CaTeO$_3$ (P2$_1$), for T = 300 K / r²SCAN / κ$_L$,a: 0.71 W/(m K) / b-axis lattice thermal conductivity: 1.2 W/(m K) / c-axis lattice thermal conductivity: 1.3 W/(m K)
Mg$_2$CdO$_3$ (C2/m) / r2SCAN+rVV10 / magnetic moment: 0.00 μ_B/atom
BiPtAlO$_6$ (P$\bar{3}$1c), for T = 300 K / r²SCAN / κ$_L$: 19 W/(m K) / lattice contribution to thermal conductivity in the isotopically pure limit: 19 W/(m K) / lattice thermal conductivity at a crystallite size of 100 nm: 9.6 W/(m K) / phonon thermal diffusivity: 7.1 mm²/s / isochoric heat capacity Cv: 2.73 MJ/(m³ K) / heat-capacity-weighted anharmonic phonon linewidth as a percentage of frequency: 0.86
BaCu$_6$Au$_2$Te$_3$ (P4mm) / r²SCAN / mean atomic volume: 20.4 Å3/atom
cubic CdTe(111)B grown on cubic HfO$_2$(111) / r2SCAN+rVV10 / work of separation per unit area: 0.45 J/m² / minimum distance across the interface d$_{min}$: 2.15 Å / interfacial dipole: -0.15 eV
K$_2$PmPuO$_6$ (Fm$\bar{3}$m) / HSE06 (remark: 4f levels left out) / computed lowest direct bandgap: 3.30 eV
GaO$_{0.91}$N$_{0.39}$ gate dielectric on 4H-SiC / r2SCAN with hybrid band edges (remark: a learned potential made the glass) / valence band offset ΔE$_v$ (positive if lower in GaO0.91N0.39): 1.415 eV
AgNiF$_5$ (C2/c) / r2SCAN+U / mass density: 4.71 g/cm³
C$_8$H$_{12}$N$_2$NiO$_4$S (Pmc2$_1$) / r2SCAN+rVV10 / single-crystal elastic constant C11: 145 GPa / single-crystal elastic constant C12: 28.7 GPa / single-crystal elastic constant C13: 23.2 GPa / single-crystal elastic constant C22: 52.7 GPa / single-crystal elastic constant C23: 26.0 GPa / single-crystal elastic constant C33: 54.7 GPa
K$_3$Zn$_2$SnF$_9$ (P$\bar{3}$m1) / r²SCAN / VB1–VB2 splitting: 2.22 eV
SnSTe (P6$_3$mc), ε = +2% along [1$\bar{1}$00], all other strain components zero / rVV10 / lowest zone-centre optic mode frequency (negative when imaginary): 23.00 cm^-1
CeBr$_2$ (R3m) / HSE06 / computed lowest direct bandgap: 1.50 eV
Ba2Sr2InGa3Al4 (I4mm) / PET-OMat-S (machine-learned potential) / mean atomic volume: 28.2 Å3/atom
SnP$_3$O$_9$ (P$\bar{6}$c2) / r²SCAN / ΔE$_{hull}$: 94 meV/atom / atomisation energy per atom: 5.08 eV per atom / mass density: 2.92 g/cm³ / DFT+SOC formation energy: -2.081 eV per atom
V$_6$NiGe (Pm$\bar{3}$) / r²SCAN / imaginary part of the interband dielectric function at 0.5 eV: 84 / imaginary part of the interband dielectric function at 0.75 eV: 69 / imaginary part of the interband dielectric function at 1 eV: 61 / imaginary part of the interband dielectric function at 1.25 eV: 60 / imaginary part of the interband dielectric function at 1.5 eV: 54 / imaginary part of the interband dielectric function at 2 eV: 31
C$_{10}$H$_{18}$FNO$_3$ (P2$_1$) / HSE06 / computed lowest direct bandgap: 6.64 eV / computed E$_{gap}$ with SO coupling: 6.54 eV
In5GaP4Sb2 (C222) / PBEsol / polycrystalline shear modulus in the Voigt-Reuss-Hill approximation: 27.25 GPa / isotropic Young's modulus in the Voigt–Reuss–Hill (VRH) scheme: 70.69 GPa / Voigt-Reuss-Hill Poisson ratio ν$_{VRH}$: 0.297 / H$_V$ (empirical estimate): 4.114 GPa / longitudinal sound velocity v$_l$ (polycrystalline): 4.284 km s⁻¹ / transverse wave speed c$_T$ in a polycrystalline solid: 2.302 km s⁻¹
Sr$_4$Rh (Fdd2) / r²SCAN / plasma energy: 2.28 eV / root mean square (RMS) electron velocity on the Fermi surface: 3.82 ×10⁵ m/s / resistivity–mean free path product (ρλ): 38.4 ×10⁻¹⁶ Ω m² / smallest principal plasma frequency: 2.00 eV / highest plasma frequency ω$_p$ in any direction: 2.49 eV / ρ × λ (best axis): 34.4 ×10⁻¹⁶ Ω m²
Ba$_4$InSbO$_8$ (Cmmm) / r²SCAN / B/G: 2.03 / longitudinal wave velocity: 5.16 km s⁻¹ / shear wave velocity: 2.81 km s⁻¹ / mean sound velocity v$_m$: 3.14 km s⁻¹ / Debye temperature θ$_D$: 366 K / amorphous limit of the lattice thermal conductivity: 0.92 W/(m K)
Sr2ZnSn3 (P63/mmc) / r²SCAN / imaginary part of the interband dielectric function at 3 eV: 18 / imaginary part of the interband dielectric function at 5 eV: 5.5
PbZrO3 (R-3) / r2SCAN+rVV10 and r2SCAN / electron Fröhlich coupling constant: 2.31 / electron-polaron binding energy E$_b$: 159 meV / polaron effective mass m*$_p$ (electron): 1.7 mₑ / hole–LO-phonon Fröhlich coupling α$_h$: 2.17 / binding energy of the hole polaron: 148 meV / polaron-renormalised hole mass: 1.4 mₑ
W$_2$Fe$_3$Sb (P6$_3$/mmc) / GAM / density of states N(E) averaged over approximately E$_F$ ± 0.4 eV: 0.733 states/eV per atom / spin polarization near the Fermi level: -29.70 % / largest on-site spin moment: 2.433 μB
K$_2$NaIrH$_6$ (Fm$\bar{3}$m), +1.6% (110) biaxial strain, out-of-plane dimension fixed / PBEsol / lowest zone-centre optic mode frequency (negative when imaginary): 110.1 cm^-1 / mean electronic dielectric constant ε$_∞$: 3.518 / long-wavelength index of refraction (isotropic average): 1.876
MgAgZn$_2$ (Pmmn) / r²SCAN / N_4d(E$_F$) of Ag in states/(eV·Ag atom): 0.032 / N_3d(E$_F$) of Zn in states/(eV·Zn atom): 0.004